Within BLYP, YFe₃ (space group R-3m) is found to have a volume of the conventional unit cell (hexagonal axes, Z = 9) of 568.1 Å³.
Sr2Mg2As2Se (space group R-3m) was studied in r²SCAN, where its cell volume V (hexagonal axes, Z = 3) equals 560.7 Å³ and its volume per atom equals 26.70 Å³.